Computed values

crystal  space group  method  total magnetic moment per atom [Bohr magnetons per atom]  expt.
LaCo5Ge3  Cmcm, orthorhombic  DFT (r2SCAN)  0.00  -
RbCrIO6  C2  DFT (r2SCAN)  0.00  -
Cd4PoSe3  I-42m, tetragonal  DFT (r2SCAN)  0.00  -
Mg3MnO4  I4/mmm, tetragonal  r2SCAN+U  0.00  -
Hg2TcCl8  C2/m, monoclinic  r2SCAN+rVV10  0.00  -
C34H24F6MnN4O8  P-1, triclinic  r2SCAN+rVV10  0.06  -
inverse spinel cupric ferrite  Imma, orthorhombic  PBE0  0.14  CuFe2O4 (inverse spinel): saturation moment per atom = 0.186 μB (0 K)
La3NiInS7  P63  DFT (r2SCAN)  0.00  -